Calculated properties

crystal	space group	system	method	Sn IS vs. CaSnO$_{3}$ or SnO$_{2}$ [mm/s]	quadrupolar splitting for Sn [mm/s]	electric field gradient (EFG) V$_{zz}$ at tin nuclei [×10²¹ V/m²]	Sn quadrupolar asymmetry parameter η$_{Q}$
Sr3Sn2Si2	Immm	119Sn Mössbauer spectrum	r²SCAN	1.95	1.54	-18.2	0.36
La$_{4}$SnCBi	Cmcm	recoil-free γ-ray resonance absorption by tin-119	r²SCAN	1.84	0.60	-7.24	0.16
MgPd$_{3}$Sn	C2/c	recoil-free γ-ray resonance absorption by tin-119	r²SCAN	1.40	-0.22	2.60	0.29
In$_{5}$Sn$_{2}$	C2/m	recoil-free γ-ray resonance absorption by tin-119	r²SCAN	2.79	-0.68	8.19	0.09
CaSnGe	Cmcm	recoil-free γ-ray resonance absorption by tin-119	r²SCAN	2.54	0.19	-2.22	0.56
Li$_{2}$AgSn$_{2}$	I4$_{1}$/amd	recoil-free γ-ray resonance absorption by tin-119	r²SCAN	2.01	-0.77	8.66	0.65
Sc$_{2}$GaSn	P2$_{1}$/m	recoil-free γ-ray resonance absorption by tin-119	r²SCAN	1.81	0.71	-8.11	0.55
C$_{10}$H$_{40}$Mn$_{2}$N$_{10}$S$_{6}$Sn$_{2}$	P$\bar{1}$	recoil-free γ-ray resonance absorption by tin-119	r²SCAN+rVV10	1.31	-1.10	12.1	0.79
Sr$_{2}$Ir$_{2}$In$_{3}$Sn	Cm	recoil-free γ-ray resonance absorption by tin-119	r²SCAN	1.79	-1.09	13.0	0.24
Ac$_{2}$SnI$_{2}$	R$\bar{3}$m	recoil-free γ-ray resonance absorption by tin-119	r²SCAN+rVV10	1.88	-0.04	0.45	0.00